ordered AlP0.5Sb0.5 (I-42d, no. 122) was studied in DFT (LDA), where its computed band gap equals 1.1 eV. BaMnO2Se (Cmcm) was studied in DFT-r2SCAN, where its C44 equals 29.8 GPa, its C55 equals 17.5 GPa and its C66 equals 15.6 GPa. Within r²SCAN+rVV10, C30H24Cl2CuN4O2 (P-1, no. 2) is found to have an E_VBM − E_VBM(opposite spin) of 0.61 eV and a spin splitting between the conduction band edges of 0.02 eV. An As-for-O substitution (AsO) in HfO2 (Pca2_1, no. 29) (position 4a, x/a = 0.13, y/b = 0.43, z/c = 0.36) was studied in r²SCAN with HSE06 band edges (remark: further charges may be stable), where its transition level (1+/3+) above E_v equals 2.42 eV, its transition level (1+/3+) below E_c equals 3.66 eV, its donor level (0/1+) above E_v equals 3.18 eV, its donor level (0/1+) below E_c equals 2.90 eV, its acceptor level (1-/0) above E_v equals 3.41 eV and its acceptor level (1-/0) below E_c equals 2.67 eV. Within r²SCAN+rVV10 shifted to the HSE06 gap, C6H8CdI2N4 (C2/c, no. 15) is found to have a threshold energy for direct absorption of 1 per micrometer of 5.07 eV, a computed blueshift of the absorption onset from the bandgap of 0.64 eV, a threshold energy for direct absorption of 10 per micrometer of 5.23 eV, an α_direct at λ = 589 nm of 0.00 per μm and an ideal solar cell efficiency for a 0.5 μm thick absorber with direct absorption only of 0.0 %. Within r²SCAN+rVV10, MoTeS (R3m) is found to have an EFG V_zz (Mo) of -5.87 ×10²¹ V/m², a Mo-site field-gradient asymmetry parameter of 0.00, an absolute value of eQV_zz/h at the molybdenum nucleus of 3.12 MHz, a highest nuclear quadrupole resonance frequency of molybdenum of 0.936 MHz, an EFG V_zz (Te) of -22.9 ×10²¹ V/m² and a Te-site field-gradient asymmetry parameter of 0.00. Within DFT-r2SCAN, PdCu3Zn4 (P4/mmm, no. 123) is found to have a Pd 4d electron count per atom (filled states) of 9.6, a barycentre of the filled part of the Pd 4d band referenced to the Fermi energy of -3.49 eV, a Cu 3d electron count per atom (filled states) of 9.8, a barycentre of the filled part of the Cu 3d band referenced to the Fermi energy of -3.32 eV, a Zn 3d electron count per atom (filled states) of 10 and a barycentre of the filled part of the Zn 3d band referenced to the Fermi energy of -7.65 eV. Within r²SCAN+U, K2Cu3CoF12 (P-1, no. 2) is found to have an energy above the hull (EAH) of 1 meV atom⁻¹ and a crystal density of 3.73 g/cm^3. Within r²SCAN+rVV10, CsRbMgGeTe4 (I222, no. 23) is found to have a bulk modulus of 20 GPa. Within r²SCAN and r²SCAN+rVV10, Ba3As14 (P21/c) is found to have a clamped-ion dielectric permittivity ε(∞) of 9.58, a lattice contribution to the static dielectric constant of 5.57, a refractive index of 3.09, a n_max − n_min of 0.243, a normal-incidence reflectance below the band gap of 0.262 and an electronic contribution to the polarizability of 83.7 Å³ per formula unit. Within DFT-HSE06, the (101) facet of MgFeCrO4 (Imma, no. 74) (top layer half a plane of Fe, then Mg, from the bulk band edges) is found to have a surface ionization potential (IP) of 4.7 eV. Within DFT-r2SCAN, Cs2MgZnTl2F8 (Amm2) is found to have a V/N of 18 Å³/atom.